r2SCAN+rVV10 run on Al25.9B8.5Zr6.1O51.2N8.3 glass (remark: a learned potential made the glass) finished: vibrational entropy S_vib at 300 K = 1.62 k_B per atom, E_ZPE = 95.8 meV per atom
r2SCAN+rVV10 run on Sn15.1Zn14.3In10.4O60.2 glass (remark: a learned potential made the glass) finished: vibrational entropy S_vib at 300 K = 2.60 k_B per atom, E_ZPE = 63.0 meV per atom
r2SCAN+rVV10 run on Zr29.9Ta3O67.2 glass (remark: a learned potential made the glass) finished: vibrational entropy S_vib at 300 K = 2.26 k_B per atom, E_ZPE = 68.7 meV per atom
r2SCAN+rVV10 run on SiN:H glass (45 at.% Si, 15 at.% N and 40 at.% H, 2.065 g/cm3) (remark: a learned potential made the glass) finished: vibrational entropy S_vib at 300 K = 1.44 k_B per atom, E_ZPE = 139 meV per atom
r²SCAN run on FeHfB glass (atomic ratio Fe:Hf:B = 67:8:25) (remark: a learned potential made the glass) finished: vibrational entropy S_vib at 300 K = 3.01 k_B per atom, E_ZPE = 51.0 meV per atom
r2SCAN+rVV10 run on Ta22.6Nb3.5Hf2.9O71 glass (remark: a learned potential made the glass) finished: vibrational entropy S_vib at 300 K = 2.47 k_B per atom, E_ZPE = 71.3 meV per atom
r2SCAN+rVV10 run on amorphous Nb57Ti37Ta6 oxide (remark: a learned potential made the glass) finished: vibrational entropy S_vib at 300 K = 2.24 k_B per atom, E_ZPE = 72.8 meV per atom
r2SCAN+rVV10 run on amorphous Ge25Se63Te12 (remark: a learned potential made the glass) finished: vibrational entropy S_vib at 300 K = 5.00 k_B per atom, E_ZPE = 26.9 meV per atom